Simulation summary

HSE predicts that Sr2GaOsO6 (P4/mmm) has a total magnetic moment per formula unit of 0.00 μB.